Calculated properties

Task: estimate the r²SCAN+DMFT at 600 K, paramagnetic result for BaNb$_5$O$_8$ in P4/m.
Answer: effective mass enhancement from dynamical mean-field theory 1.10, Sommerfeld constant per formula unit calculated within DMFT 4.9 mJ/(mol K²), max. local √⟨m_z²⟩ (DMFT) 1.53 Bohr magnetons, largest long-time local moment (z component, paramagnetic DMFT) 0.07 Bohr magnetons and paramagnetic DMFT band gap 0.0 eV